Task: estimate the r2SCAN result for Ta$_{10}$W (C2/m, no. 12).
Answer: formation energy per atom -0.02 eV per atom